Simulation summary

## 4H-silicon carbide, migration of the arsenic interstitial, q=+1, unpaired electrons: 2
HSE06 results
remark: If the spin changes on the way, to 0 unpaired electrons, the barrier in HSE06 could be as low as 3.06 eV
migration energy in the (0 0 1) plane: 3.18 eV

## bixbyite scandium oxide, migration of the gold interstitial, q=-1
r2SCAN results
remark: In r2SCAN a form with the displaced host atom further from the guest, or the host further rearranged, lies up to 0.8 eV below the lowest compact form
migration barrier in all three dimensions: 1.41 eV

## tetragonal strontium titanate, migration of the sodium interstitial, q=+1
RPA+ on r2SCAN's orbitals results
remark: this method missed its lab check
migration energy for three-dimensional diffusion: 0.98 eV

## zircon-type hafnium silicate, migration of the sodium interstitial, q=+1
RPA+ on HSE06's orbitals results
remark: this method missed its lab check
energy barrier to migration along [0 0 1]: 0.17 eV

## rutile germanium dioxide, germanium-vacancy-assisted migration of germanium-site scandium, q=-5
HSE06 results
remark: The guest and the vacancy have formal charges of one sign, so they may repel, and be kept together only by the definition
migration energy (E$_m$) parallel to [0 0 1]: 2.82 eV
highest saddle-point energy for solute jumps: 2.85 eV

## hexagonal lanthanum oxide, migration of the indium interstitial, q=+1
r2SCAN results
migration energy in the (0 0 1) plane: 0.73 eV
upper limit of the migration energy for three-dimensional diffusion: 2.09 eV

## La$_3$Si$_2$O$_8$Cl (space group C2/c), chlorine vacancy (V$_\text{Cl}$) diffusion, ion charge: -1, path: the easiest
r2SCAN on a learned potential's paths results
migration energy: 0.89 eV

## zinc telluride, tellurium-vacancy-assisted migration of tellurium-site phosphorus, q=+1
HSE06 results
migration barrier in all three dimensions: 2.39 eV
highest saddle-point energy for solute jumps: 2.39 eV

## β-gallium oxide, oxygen-vacancy-assisted migration of oxygen-site sulfur, q=0
RPA+ on HSE06's orbitals results
remark: this method missed its lab check
energy barrier to migration along [0 1 0]: 3.56 eV

## gallium antimonide, migration of the tungsten interstitial, q=0
r2SCAN results
remark: At the highest saddle the closed shell isn't the lowest electronic state; If the spin changes on the way, to 2 unpaired electrons, the barrier in r2SCAN in the smaller cell could be as low as 1.24 eV; In r2SCAN, in the smaller cell, this record's own spin lies at only 1.50 eV at the highest saddle of the path with 2 unpaired electrons; If the spin changes on the way, to 4 unpaired electrons, the barrier in HSE06 could be as low as 1.10 eV
migration barrier in all three dimensions: 1.81 eV

## θ-alumina, aluminum-vacancy-assisted migration of aluminum-site gallium, q=-3
HSE06 results
migration energy (E$_m$) parallel to [0 1 0]: 2.67 eV
highest saddle-point energy for solute jumps: 2.67 eV

## BeO (space group P63mc), Ga migration by the vacancy mechanism, wurtzite, on Be's site, paired with a vacancy of Be, charge -1
r2SCAN results
migration energy in the (0 0 1) plane: 1.81 eV
highest saddle-point energy for solute jumps: 0.69 eV
upper limit of the migration energy for three-dimensional diffusion: 1.93 eV

## bcc chromium, chromium vacancy (V$_\text{Cr}$) diffusion, path: the easiest
r2SCAN on a learned potential's paths results
migration energy: 1.83 eV

## CdTe (space group F-43m), Ag migration by the interstitial mechanism, zinc-blende, charge +1
HSE06 results
migration barrier in all three dimensions: 0.18 eV

## ordered crystalline IGZO, migration of the bromine interstitial, q=+1
r2SCAN results
migration energy (E$_m$) parallel to [0 1 0]: 1.26 eV
upper limit of the migration energy within the (0 0 1) plane: 1.48 eV
upper limit of the migration energy for three-dimensional diffusion: 2.96 eV

## ZrO2, Na migration by the interstitial mechanism, monoclinic, charge +1
RPA+ on r2SCAN's orbitals results
remark: this method missed its lab check
diffusion barrier in the (-1 0 2) plane: 2.56 eV